Within PBEsol, W<sub>2</sub>TaTi (space group #99) is found to have a formation energy per atom of -0.02 eV atom⁻¹.
Within PBEsol, Al<sub>2</sub>CuTi (space group #123) is found to have a wavenumber of the lowest-lying optical phonon at the Brillouin zone centre (negative if imaginary) of 156.7 cm^-1, a phonon-limited basal-plane resistivity at 300 K of 16.72 μΩ-cm, a phonon resistivity ρ<sub>ph</sub> parallel to c at T = 300 K of 25.75 μΩ-cm, an electron-phonon mass enhancement parameter λ of 0.374 and an electronic mean free path at T = 300 K of 6.487 nm.
hexagonal Na<sub>3</sub>Sb (space group #194) was studied in PBEsol, where its elastic modulus C<sub>33</sub> equals 48.17 GPa, its elastic modulus C<sub>44</sub> equals 8.59 GPa, its Poisson's ratio ν<sub>H</sub> in the Hill approximation equals 0.243, its longitudinal sound speed in the polycrystalline material equals 3.701 km s⁻¹, its transverse acoustic velocity v<sub>T</sub> in polycrystalline form equals 2.157 km s⁻¹ and its Θ<sub>D</sub> (elastic) equals 231.9 K.
A sheet of HfNbSe4 (space group P2/m) (1 layer) was studied in PBE+D3(BJ), where its energy of cleavage equals 0.54 J m⁻².
Within r2SCAN, CdBa<sub>2</sub>O<sub>2</sub>S (space group #186) is found to have a theoretical density of 5.37 g/cm3, a signed distance to the hull of all other phases (positive above) of 29 meV atom⁻¹ and a crystal binding energy relative to isolated atoms of 4.45 eV atom⁻¹.
BiLuTeO<sub>6</sub> (space group #163) was studied in PBE, where its formation energy per atom equals -1.75 eV atom⁻¹.
Within r2SCAN, SnMgY (space group #62) is found to have a transport spin polarization (negative if minority spins dominate) of 16 %, a lowest Drude plasma frequency in any crystal direction of 2.16 eV, a largest principal value of the plasma frequency tensor of 3.06 eV, an electron mean free path–resistivity product λρ_0 of 28.2 10⁻¹⁶ Ω m², a best-axis ρλ product of 23.8 10⁻¹⁶ Ω m² and a worst-axis ρλ product of 38.6 10⁻¹⁶ Ω m².
CuNb2O6 (space group P21/c) was studied in r2SCAN (remark: the magnetic order is undecided), where its largest atom-resolved magnetic moment equals 0.69 μB, its μ_0M_s equals 0.00 T and its E(lowest non-FM order) − E(FM) equals -1 meV per magnetic atom.